We ran DFT (r2SCAN) on tetragonal Al2PdRh (space group P4/mmm, no. 123) and found that its density is 7.96 g/cm³, its energy above competing phases is 39 meV/atom, its cohesive energy is 5.19 eV/atom and its states at Fermi level is 0.27 per eV per atom. When cubic Al9Cu3Ni4 (space group Pm-3m, no. 221) is calculated with DFT (r2SCAN), the density is 5.52 g/cm³, the cohesive energy is 4.29 eV/atom and the states at Fermi level is 0.20 per eV per atom. We ran r2SCAN+U on triclinic FeNa2O3 (space group P-1, no. 2) and found that its density is 3.84 g/cm³ and its energy above competing phases is -4 meV/atom. We ran r2SCAN+rVV10 on tetragonal CaNa2Cl4 (space group I-42d, no. 122) and found that its density is 2.39 g/cm³, its energy above competing phases is 31 meV/atom and its cohesive energy is 3.79 eV/atom.